Simulation summary

formula; space group; method; result
Sc2S2Te; P-3m1; LDA; unit cell volume (5 atoms) 107.0 Å³
Ba2Bi2S7; Imma, orthorhombic; MACE-MPA-0 (machine-learned potential); "unit cell volume 1266 Å³; number of formula units Z 4"
Sr2Ta2O7; C2/m, monoclinic; PBEsol; "unit cell volume 387.2 Å³; number of formula units Z 2"
HfNbNiSi2; C2/m, monoclinic; r²SCAN+rVV10; unit cell volume (20 atoms) 294.1 Å³
BaSrMgGa2As4; Cm, monoclinic; r2SCAN; "unit cell volume 450.2 Å³; number of atoms in the cell 18"
AsSeF; P63mc; PBEsol; "unit cell volume 116.2 Å³; number of formula units Z 2"
Hf5Hg; P4/mmm, tetragonal; HSE06; unit cell volume (Z = 1) 133.9 Å³
Cu(NH2)2; C2/m, monoclinic; r²SCAN+rVV10; unit cell volume (Z = 2) 110.5 Å³
Tb3InN; Pm-3m, cubic; r2SCAN; "unit cell volume 112.3 Å³; number of formula units Z 1"
NaNCO; R3m, rhombohedral; SevenNet-l3i5 (machine-learned potential); "unit cell volume (hexagonal axes, Z = 3) 177.3 Å³; volume per atom 14.77 Å³"
HfAl; P-6m2, hexagonal; PBEsol; "unit cell volume 37.99 Å³; number of atoms in the cell 2"
La2CoIn8; P4/mmm, tetragonal; PBEsol; unit cell volume (11 atoms) 262.2 Å³
Sn2Mo2SSe7; P3m1, trigonal; PBE+D3(BJ); "unit cell volume 262.1 Å³; number of formula units Z 1"
PbHg2ZnTe2S2; Pmm2; r2SCAN; "unit cell volume 248.3 Å³; number of atoms in the cell 8"
Ta2NbN3; P-6m2, hexagonal; PBE; unit cell volume (12 atoms) 131.0 Å³
1T-HfSe2; P-3m1, trigonal; r²SCAN+D3(BJ); "unit cell volume 75.67 Å³; number of formula units Z 1"
Li6NI3; I4/m, tetragonal; r2SCAN; "unit cell volume 431.2 Å³; number of atoms in the cell 20"
Mg2TaPt9; P4/mmm; r2SCAN; "unit cell volume 183.5 Å³; number of atoms in the cell 12"
Eu2PI; R-3m, rhombohedral; PBEsol; unit cell volume (hexagonal axes, Z = 3) 351.1 Å³
Zr3InB4; Pmmm, orthorhombic; MACE-MPA-0 (machine-learned potential); "unit cell volume 109.4 Å³; number of atoms in the cell 8"
CsCl-type RhGa; -; LAK; "unit cell volume 28.24 Å³; number of formula units Z 1"
Rb2NbSeI2Br3; Fmm2, orthorhombic; LDA; unit cell volume (36 atoms) 1141 Å³
BeFeSiO4; R-3, rhombohedral; r²SCAN+U; unit cell volume (hexagonal axes, 126 atoms) 1331 Å³
AgCaAsO4; I-4, tetragonal; r2SCAN; "unit cell volume (14 atoms) 245.0 Å³; volume per atom 17.50 Å³"
ordered Hf0.5Ti0.5O2; Pm, monoclinic; HSEsol; unit cell volume (6 atoms) 59.94 Å³
fluorite CeO2; -; LAK; "unit cell volume 165.7 Å³; number of atoms in the cell 12"
PbLuInS4; Pnma, orthorhombic; r2SCAN; "unit cell volume (28 atoms) 645.4 Å³; volume per atom 23.05 Å³"
AgAuGa2Se8; P-1; r2SCAN; "unit cell volume 270.4 Å³; number of formula units Z 1"
GaAl6BN8; F-43m, cubic; r2SCAN; unit cell volume (64 atoms) 638.2 Å³
Ti2CrIr2NiAl2; P-4m2, tetragonal; BEEF-vdW; "unit cell volume 111.4 Å³; number of atoms in the cell 8"
GaAl3; R-3m; r2SCAN; "unit cell volume (hexagonal axes) 193.7 Å³; number of formula units Z 3"
Sr2PtCd3Ga4; P-4m2; r2SCAN; "unit cell volume 226.6 Å³; number of formula units Z 1"